{"formula": "cubic Nb (niobium)", "sg": "#229", "xc": "EAM (force field)", "cell volume (2 atoms) [Å³]": 36.19, "volume per atom [Å³]": 18.10}
{"formula": "monoclinic Ge₅Sn", "sg": "#11", "xc": "MACE-MPA-0 (machine-learned potential)", "cell volume (Z = 2) [Å³]": 301.8, "volume per atom [Å³]": 25.15}